Simulation summary

PdPt₆Zn₅ in No. 71
functional: r²SCAN
nearest neighbours (Pt–Zn): 2.61 Å
nearest neighbours (Pd–Zn): 2.73 Å

Mg₄In₃Ga₂ in No. 12
functional: r²SCAN
electrons per atom (filled shells, Ga 4p): 2.9
band centre from the Fermi level (filled shells, Ga 4p): -3.09 eV